Simulation summary

Formula & Symmetry & Functional & Remark & Result \\
\hline
gray selenium (Se) & - & r2SCAN+D4 & doubtful: it relaxed to a cell whose proportions differ from the given one's by over 8% & unit cell volume (3 atoms) 82.19 Å³ \\
K$_{2}$GeTe$_{4}$ & Pnma & DFT-r2SCAN & - & unit cell volume (Z = 4) 1026 Å³ \\
thorium manganese iron silicide (Th$_{5}$Mn$_{2}$Fe$_{4}$Si$_{6}$) & I4mm & DFT-r2SCAN & - & unit cell volume 637.8 Å³; number of formula units Z 2; volume per atom 18.76 Å³ \\
rhodium gallium phosphide (Rh$_{5}$GaP) & P4/mmm & DFT-r2SCAN & - & unit cell volume 97.51 Å³; number of atoms in the cell 7 \\
(NH4)2SO3·H2O & P21/c & r2SCAN+rVV10 & - & unit cell volume 605.9 Å³; number of formula units Z 4; volume per atom 8.910 Å³ \\
cadmium mercury zinc sulfide (CdHgZn$_{2}$S$_{4}$) & R3m & PBEsol+U & - & unit cell volume (hexagonal axes) 523.7 Å³; number of atoms in the cell 24; volume per atom 21.82 Å³ \\
Hf-Os-Co-Ga compound HfOsCoGa & F$\bar{4}$3m & DFT-r2SCAN & - & unit cell volume (Z = 4) 232.3 Å³ \\
InGa$_{2}$BP$_{4}$ & R3m & PET-OMat-S (machine-learned potential) & - & unit cell volume (hexagonal axes, Z = 3) 474.2 Å³ \\